Simulation summary

Crystal; Symmetry; Theory; Result
TiV2O4; Fd-3m; r2SCAN; "cell volume 607.6 Å³; number of atoms in the cell 56"
Ti2AuB2; Cmmm; HSE06; "cell volume 116.6 Å³; number of formula units Z 2"
CoTe; P63/mmc; PBE; "cell volume 71.31 Å³; number of formula units Z 2"
AlN; P-6m2; PBE; cell volume (Z = 1) 17.99 Å³
Rb3YF6; P21/c; r²SCAN0; "cell volume 412.2 Å³; number of formula units Z 2"
Sr4(BO3)2(O2); P-1; r2SCAN; cell volume (28 atoms) 415.5 Å³
PtWS4; C2/m; rev-vdW-DF2; cell volume (12 atoms) 226.4 Å³
PbSn2ZnS4; Cm; MACE-MPA-0 (machine-learned potential); "cell volume 414.6 Å³; number of atoms in the cell 16; volume per atom 25.91 Å³"
Ca3Cu3(AsO4)4; P21/c; r²SCAN+U; "cell volume 689.0 Å³; number of atoms in the cell 52"
CuC32N8Cl16; C2/m; r²SCAN+rVV10; cell volume (Z = 2) 1660 Å³
ZrS2; P21/c; PBE; "cell volume (12 atoms) 248.2 Å³; volume per atom 20.68 Å³"
Mn3Ni; P63/mmc; r2SCAN; "cell volume (8 atoms) 103.8 Å³; volume per atom 12.97 Å³"
KGaH2; P3121; r2SCAN; cell volume (12 atoms) 218.2 Å³
rock-salt GaN; Fm-3m; WC; "cell volume 75.69 Å³; number of atoms in the cell 8; volume per atom 9.462 Å³"
ScNbSn4; F222; PBEsol; "cell volume 510.8 Å³; number of atoms in the cell 24"
NaTcAs; P4/nmm; r2SCAN; "cell volume 115.0 Å³; number of formula units Z 2"
Rh2MnGa; Fm-3m; r2SCAN; cell volume (16 atoms) 218.7 Å³
Sb6C5O5; Cm; PBEsol; cell volume (Z = 2) 453.9 Å³
BaTiS3; R-3c; PBEsol; cell volume (hexagonal axes, Z = 6) 645.9 Å³
Cs2RbTl3I6; C2/m; HSE06; cell volume (Z = 2) 1217 Å³
ScMnGa2; Cmcm; r2SCAN; "cell volume (16 atoms) 270.4 Å³; volume per atom 16.90 Å³"
CaO3; Aea2; optB88-vdW; cell volume (Z = 4) 196.7 Å³
PtSi; P63mc; PBE; cell volume (Z = 2) 78.18 Å³
Ca2MgCu; Cmcm; r2SCAN; "cell volume 432.3 Å³; number of formula units Z 4"
Sc3Te2S2; R-3m; r²SCAN+rVV10; cell volume (hexagonal axes, Z = 3) 487.4 Å³
CuIn3Sb2Te2; P-4m2; r²SCAN+rVV10; cell volume (Z = 1) 258.6 Å³
Li2HgZn2SnS6; P-4; r2SCAN; cell volume (Z = 2) 521.8 Å³
TiCoNiAl; F-43m; r2SCAN; "cell volume 200.8 Å³; number of formula units Z 4"
LaY2In; I-4m2; PBEsol; "cell volume 227.2 Å³; number of atoms in the cell 8"
YAgTa2Te6; P-1; r²SCAN+rVV10; cell volume (Z = 6) 1697 Å³
K4AgAuSbP; Cm; SevenNet-0 (machine-learned potential); "cell volume (Z = 2) 517.5 Å³; volume per atom 32.35 Å³"
ordered MgSn0.75Si0.25N2; P3m1; PBE; "cell volume 216.0 Å³; number of atoms in the cell 16"